{"formula": "In2PAs", "sg": "#115", "xc": "GFN1-xTB (tight binding)", "bulk modulus B_0 [GPa]": 60}
{"formula": "Y3HfAs4", "sg": "#65", "xc": "r²SCAN", "worst-axis ρ_0λ [×10⁻¹⁶ Ω m²]": 25.8}
{"formula": "BaMoO4", "sg": "#141", "xc": "r2SCAN + spin-orbit coupling", "VB spin splitting [meV]": 0.00, "VB spin-splitting coefficient α [eV Å]": 0.00, "spin-orbit-induced spin splitting in the conduction band [meV]": 0.00, "conduction-band spin-splitting constant α [eV Å]": 0.00}
{"formula": "rock-salt EuTe", "sg": "#225", "xc": "rVV10", "remark": "the same as its TO mode, since it is a metal in this method", "LO(Γ) frequency [cm-1]": 114, "expt.": "EuTe (phase not stated): zone-centre LO phonon 145 cm⁻¹ (1.8 K, resonant Raman scattering)"}
{"formula": "B1 LaSe", "xc": "r²SCAN", "mass density [g/cm3]": 6.36, "signed distance to the hull of all other phases (positive above) [meV atom⁻¹]": -114, "energy of cohesion [eV/atom]": 5.49, "total DOS at the Fermi energy [per eV per atom]": 0.64, "expt.": "cohesive energy 1062 kJ/mol (extrapolated to 0 K from high temperature, Knudsen effusion mass spectrometry)"}
{"formula": "CaMg2NpO6", "sg": "#146", "xc": "r2SCAN+U", "neptunium site moment [μB]": 1.08}
{"formula": "Hg6SeTe5", "sg": "#6", "case": "V_Te^{0} center (site 2 of 5), 24-atom cell, chemical potentials of the pure elements", "xc": "DFT-LDA", "ΔE_f [eV]": 2.48}
{"formula": "Ca(SCN)2", "sg": "#15", "case": "P_S center, in equilibrium with the host's decomposition products", "xc": "r2SCAN with HSE06 band edges", "defect formation energy ΔH_D,q (q = +3, E_F = E_V) [eV]": 1.93, "defect formation energy ΔH_D,q (q = +2, E_F = E_V) [eV]": 1.93, "defect formation energy ΔH_D,q (q = +1, E_F = E_V) [eV]": 2.29, "defect formation energy ΔH_D,q (q = 0, E_F = E_V) [eV]": 3.38, "defect formation energy ΔH_D,q (q = -1, E_F = E_V) [eV]": 5.54}
{"formula": "CaAl12Si4O27", "sg": "#147", "xc": "r²SCAN", "one-dimensional rms displacement of Ca atoms at 298 K [Å]": 0.103, "one-dimensional rms displacement of Al atoms at 298 K [Å]": 0.055, "one-dimensional rms displacement of Si atoms at 298 K [Å]": 0.050, "one-dimensional rms displacement of O atoms at 298 K [Å]": 0.060}
{"formula": "Ba2PI", "sg": "#164", "xc": "GGA-PBEsol", "electron effective mass m* [mₑ]": 0.56}
{"formula": "Y3CoAl3", "sg": "#12", "xc": "r²SCAN", "average Bader charge of Y [e]": 1.45, "average Bader charge of Co [e]": -2.35, "average Bader charge of Al [e]": -0.67}
{"formula": "Hf2RuGa3", "sg": "#194", "xc": "r²SCAN", "CIELAB lightness L*": 76, "color coordinate a*": 4, "b*": 3, "chroma C*": 5}
{"formula": "Bi2Ge3O9", "sg": "P63/m", "xc": "r²SCAN", "4p-projected electron count per Ge site in the occupied bands": 1.0, "occupied Ge 4p band center relative to the valence band maximum [eV]": -4.40, "2p-projected electron count per O site in the occupied bands": 5.0, "occupied O 2p band center relative to the valence band maximum [eV]": -2.67}
{"formula": "TlHgO", "sg": "C2/m", "xc": "r2SCAN+rVV10", "effective mass of holes at 19° to the bc-plane normal [mₑ]": 0.51, "hole eff. mass (b direction) [mₑ]": 0.89, "hole effective mass m_h* at 19° from [001] [mₑ]": 2.2}
{"formula": "TiCrAs", "sg": "#189", "case": "compare: mixture", "xc": "PBEsol against the same mixture relaxed again", "PBEsol energy relative to the mixture of competing phases [meV atom⁻¹]": -2}
{"formula": "Fr2CoF6", "sg": "#225", "xc": "r2SCAN+U", "heat of formation [eV/atom]": -2.48}
{"formula": "Ta2Ti3Mn", "sg": "#166", "xc": "AM05", "electronic density of states near the Fermi level (within about 0.2 eV) [states/eV per atom]": 0.846}
{"formula": "ScPtBi", "sg": "F-43m", "case": "(110) surface", "xc": "r²SCAN", "surface formation energy [J/m2]": 1.13}
{"formula": "NbNiZn", "sg": "#51", "xc": "r²SCAN", "volume per atom [A^3/atom]": 13.9}
{"formula": "Ni (111) deposited on YF3 (001)", "xc": "r2SCAN+rVV10 with HSE06 band edges", "E_c − E_F at the interface [eV]": 4.34}
{"formula": "Al6Ge5 (10-11) on top of CaNb2O6 (100)", "xc": "r2SCAN+rVV10", "minimum interfacial distance [Å]": 1.79}
{"formula": "PtAg3", "case": "film, in (11-20) orientation,, t_film ≈ 8 Å, surface ∥ parent {110}_cubic, outermost Ag → Cu", "xc": "HSEsol", "calculated band gap [eV]": 0.00}
{"formula": "stannite Cu2HgSiTe4", "sg": "#121", "case": "Mg_Cu center", "xc": "r2SCAN+rVV10 with HSE06 band edges", "ε(+/0) − E_v [eV]": 0.84, "E_c − ε(+/0) [eV]": 0.01}
{"formula": "VMoN", "sg": "#129", "xc": "r²SCAN", "lowest optical-branch frequency at the BZ center (negative for an imaginary mode) [cm-1]": 141.7}